Sc$_2$NbCo$_9$ (No. 166) was studied in r²SCAN, where its mean atomic volume equals 13 A^3/atom.
ordered K$_{0.5}$Li$_{0.5}$F (No. 166) was studied in SCAN+rVV10, where its mean atomic volume equals 20 A^3/atom.